- B₈P₃N₅ in Cm: GFN1-xTB (tight binding) unit cell volume (32 atoms) 259.3 Å³, volume per atom 8.104 Å³
- indium monobismuthide (InBi) in P4/nmm: PBE+D3(BJ) unit cell volume 117.9 Å³, number of atoms in the cell 4, volume per atom 29.49 Å³
- WSb in P6₃/mmc: revTPSS unit cell volume 84.41 Å³, number of atoms in the cell 4
- BaPt in P63/mmc: GGA-PBEsol unit cell volume 116.9 Å³, number of atoms in the cell 4
- NaZnN in F4̄3m: r²SCAN+rVV10 unit cell volume (12 atoms) 145.1 Å³
- LaPtC₂ in Amm2: GGA-PBEsol unit cell volume (8 atoms) 121.1 Å³, volume per atom 15.14 Å³
- barium monoselenide (BaSe) in Immm: r²SCAN+rVV10 unit cell volume (12 atoms) 389.2 Å³
- PbGeSe₂ in P4mm: r²SCAN+rVV10 unit cell volume (4 atoms) 104.8 Å³
- Fe₂Ga₂AlN₅ in I4̄m2: r²SCAN unit cell volume 221.6 Å³, number of formula units Z 2, volume per atom 11.08 Å³
- MgZn4O8 in F-43m: GGA-PBE unit cell volume 616.9 Å³, number of atoms in the cell 52
- Co₂Cu in P3̄m1: MACE-MPA-0 (machine-learned potential) unit cell volume (Z = 1) 33.89 Å³, volume per atom 11.30 Å³
- wolframite-type magnesium molybdate in P2/c: r²SCAN unit cell volume 130.6 Å³, number of formula units Z 2, volume per atom 10.88 Å³
- Ag₅Cu₃ in Pmm2: GGA-PBEsol unit cell volume (8 atoms) 117.7 Å³
- Cu2AlGaO4 in R-3m: HSE12s unit cell volume (hexagonal axes) 248.0 Å³, number of formula units Z 3
- β-tellurium(VI) oxide: r²SCAN unit cell volume (hexagonal axes) 276.9 Å³, number of formula units Z 6
- LaLiF₄ in P4/mmm: HSE unit cell volume (Z = 1) 85.79 Å³
- In₂AsSb in P4̄m2: TPSS unit cell volume (4 atoms) 130.0 Å³
- Mg₃Pd₂Al₇ in R3̄m: r²SCAN unit cell volume (hexagonal axes) 628.9 Å³, number of atoms in the cell 36
- Sr₂Sn in Pnma: r²SCAN+D3(BJ) unit cell volume (Z = 4) 449.5 Å³, volume per atom 37.46 Å³
- SrNiS3 in P63/mmc: r²SCAN+rVV10 unit cell volume 199.1 Å³, number of formula units Z 2
- Zn₂PBr in I4̄2d: GGA-PBEsol unit cell volume (16 atoms) 365.8 Å³, volume per atom 22.86 Å³
- Ce3InN in Pm-3m: GGA-PBE unit cell volume 120.2 Å³, number of formula units Z 1, volume per atom 24.03 Å³
- Ti₂AlC MAX phase in P6₃/mmc: GGA-PBEsol unit cell volume 108.9 Å³, number of atoms in the cell 8, volume per atom 13.62 Å³
- MgCdAs₄ in F222: r²SCAN unit cell volume 2980 Å³, number of atoms in the cell 120